* Ge₂MnTe₄ in R-3m, #166: rev-vdW-DF2 volume of the unit cell (hexagonal axes) 567.2 Å³, number of formula units Z 3
* Sn₂AuLa₈ in C2/m, #12: DFT-r2SCAN unit cell volume (22 atoms) 732.2 Å³, volume per atom 33.28 Å³
* TiMnSm₂O₆ in P2₁/c, #14: r²SCAN+U unit-cell volume (20 atoms) 243.4 Å³
* BN in P-6m2, #187: DFT (LDA) conventional cell volume (Z = 2) 34.00 Å³, volume per atom 8.500 Å³